VMoWS4 [Cm] by DFT-HSE06 (remark: not the ground state) -> net magnetic moment μ 0.43 μB per atom
Al2Ni3PdTi2 [P3m1, trigonal], +2% uniaxial strain along [1-100] by DFT-r2SCAN -> lattice constant a 4.094 Å, lattice constant c 7.748 Å, crystallographic density Dx 6.468 g/cm³, ⟨dNN⟩ 2.439 Å, distance from palladium to the closest atom in its first coordination shell 2.496 Å, largest Pd–ligand distance in the first coordination shell 2.779 Å